First-principles data

When KYO2 (space group R-3m) is calculated with GGA-PBEsol, the shear modulus is 54 GPa and the Young's modulus is 135 GPa.